DFT results

ZrSe2I2 [C2/m] | PET-MAD-S 1.6+D3(BJ) (machine-learned potential) | unit cell volume (20 atoms) 646.6 Å³ | volume per atom 32.33 Å³
LiNbO3-type ZnSnO3 | DFT-PBE | unit cell volume (hexagonal axes, Z = 6) 358.6 Å³ | volume per atom 11.95 Å³
Ti2Os [Cmcm] | DFT-PBEsol | unit cell volume 179.4 Å³ | number of formula units Z 4
Ga4P3Sb [I-42m] | GFN1-xTB (tight binding) | volume of the unit cell 381.4 Å³ | number of atoms in the cell 16
CuScO3 [R3c, rhombohedral] | DFT (r2SCAN) | conventional cell volume (hexagonal axes, 30 atoms) 312.3 Å³ | volume per atom 10.41 Å³
Ca2PI [R-3m, rhombohedral] | DFT (r2SCAN) | conventional cell volume (hexagonal axes) 357.1 Å³ | number of atoms in the cell 12 | volume per atom 29.76 Å³
K5SrTaP4 [Cc] | r²SCAN+rVV10 | conventional cell volume 1350 Å³ | number of atoms in the cell 44
La2PtS [R-3m, rhombohedral] | r²SCAN+rVV10 | unit cell volume (hexagonal axes) 321.4 Å³ | number of formula units Z 3